formula	space group	theory	result
orthorhombic HgVW	Pbcm, No. 57	DFT-r2SCAN	cell volume V (12 atoms) 205.9 Å³
tetragonal CoFe2Mn	P4mm, No. 99	MACE-MPA-0 (machine-learned potential)	cell volume V 46.80 Å³; number of atoms in the cell 4
orthorhombic O7V3	I2_12_12_1, No. 24	r2SCAN+U	cell volume V (40 atoms) 672.8 Å³
tetragonal Ag2Cs3I	P4/mmm, No. 123	DFT-PBEsol	cell volume V 255.0 Å³; number of formula units Z 1; volume per atom 42.50 Å³
trigonal C3NbTa2V3	P3m1, No. 156	DFT-PBEsol	cell volume V (Z = 1) 109.8 Å³
monoclinic MnNi3Si4Tb4	Pm, No. 6	DFT-r2SCAN	cell volume V (12 atoms) 210.2 Å³
cubic InTe	Fm-3m, No. 225	revPBE+D3	cell volume V 233.0 Å³; number of formula units Z 4
monoclinic O19Ta7Y	Pm, No. 6	DFT-HSE06	cell volume V 359.4 Å³; number of atoms in the cell 27